{"formula": "Sr6YCr(BO3)6", "sg": "R-3", "case": "neutral Sr vacancy, Sr-rich", "xc": "r²SCAN+U", "change in total magnetic moment [μB]": -2}
{"formula": "SnPb7Te8", "sg": "Fm-3m, no. 225", "case": "neutral Te vacancy (V_{Te}), Wyckoff 24e, x = 0.25, y = 0, z = 0, tellurium-rich growth conditions", "xc": "r²SCAN+rVV10", "change in total magnetic moment [μB]": 0.0}
{"formula": "Ba3B6O11F2", "sg": "P21, no. 4", "case": "neutral Ba vacancy (V_{Ba}), Wyckoff position 2a at (0.44, 0.15, 0.96), Ba-rich limit", "xc": "r2SCAN", "change in total magnetic moment [μB]": 0.0}
{"formula": "VYO3", "sg": "Pnma, no. 62", "case": "neutral Y vacancy (Vac_{Y}), Y-rich growth conditions", "xc": "r²SCAN+U", "change in total magnetic moment [μB]": -3}